r2SCAN+rVV10 run on monoclinic La2Hf3O9 (C2/m, No. 12) finished: formation energy per atom = -3.79 eV per atom
r2SCAN+rVV10 with HSE06 band edges run on β-lead(II) oxide, La-for-Pb substitution finished: E(+1/0) - E_VBM = 2.95 eV, E_CBM - E(+1/0) = 0.01 eV